When Al3Ba3N5 (space group P-1, no. 2) is calculated with DFT (r2SCAN), the elastic tensor component C24 is 1.9 GPa, the elastic tensor component C25 is 4.4 GPa, the elastic tensor component C26 is 10.2 GPa, the elastic tensor component C34 is 6.1 GPa, the elastic tensor component C35 is -14.7 GPa and the elastic tensor component C36 is -2.8 GPa.
When Ga9ScY2 (space group P4/mmm, no. 123) is calculated with DFT (r2SCAN), the elastic tensor component C11 is 131 GPa, the elastic tensor component C12 is 46.8 GPa, the elastic tensor component C13 is 47.7 GPa, the elastic tensor component C33 is 130 GPa, the elastic tensor component C44 is 39.9 GPa and the elastic tensor component C66 is 39.0 GPa.
We ran r²SCAN+rVV10 on B7H8O16Sm (space group P-1, no. 2) and found that its elastic tensor component C24 is 0.3 GPa, its elastic tensor component C25 is -0.9 GPa, its elastic tensor component C26 is 6.7 GPa, its elastic tensor component C34 is 8.8 GPa, its elastic tensor component C35 is -11.9 GPa and its elastic tensor component C36 is -5.7 GPa.
We ran r²SCAN+rVV10 on MgCl2·2H2O (space group C2/m, no. 12) and found that its elastic tensor component C11 is 33.3 GPa, its elastic tensor component C12 is 23.6 GPa, its elastic tensor component C13 is 19.0 GPa, its elastic tensor component C22 is 55.2 GPa, its elastic tensor component C23 is 24.9 GPa and its elastic tensor component C33 is 61.1 GPa.
We ran DFT (r2SCAN) on Al13Fe4 (space group C2/m, no. 12) and found that its elastic tensor component C46 is -12.5 GPa.
When MnS6ScY2 (space group P2_1/c, no. 14) is calculated with DFT (r2SCAN), the elastic tensor component C46 is 2.5 GPa.
We ran DFT (r2SCAN) on In6Mg5 (space group P-1, no. 2) and found that its elastic tensor component C45 is 0.1 GPa, its elastic tensor component C46 is -4.9 GPa and its elastic tensor component C56 is -0.8 GPa.
We ran r²SCAN+rVV10 and r²SCAN on AlAsCdSe (space group R3m, no. 160) and found that its elastic tensor component C11 is 105 GPa, its elastic tensor component C12 is 43.0 GPa, its elastic tensor component C13 is 40.8 GPa, its elastic tensor component C33 is 127 GPa, its elastic tensor component C44 is 23.2 GPa and its elastic tensor component C14 is -8.9 GPa.
We ran DFT (r2SCAN) on NiPdPtSc (space group Pmmm, no. 47) and found that its elastic tensor component C44 is 108 GPa, its elastic tensor component C55 is 98.6 GPa and its elastic tensor component C66 is 95.9 GPa.
When AsSTh (space group P4/nmm, no. 129) is calculated with DFT (r2SCAN), the elastic tensor component C11 is 161 GPa, the elastic tensor component C12 is 75.8 GPa, the elastic tensor component C13 is 68.0 GPa, the elastic tensor component C33 is 182 GPa, the elastic tensor component C44 is 52.9 GPa and the elastic tensor component C66 is 60.7 GPa.
When Hf3Mn2Ru (space group Cmmm, no. 65) is calculated with DFT (r2SCAN), the elastic tensor component C11 is 259 GPa, the elastic tensor component C12 is 76.3 GPa, the elastic tensor component C13 is 88.8 GPa, the elastic tensor component C22 is 288 GPa, the elastic tensor component C23 is 70.8 GPa and the elastic tensor component C33 is 306 GPa.
When CuS4ScZr (space group Imma, no. 74) is calculated with DFT (r2SCAN), the elastic tensor component C44 is 45.0 GPa, the elastic tensor component C55 is 45.0 GPa and the elastic tensor component C66 is 29.3 GPa.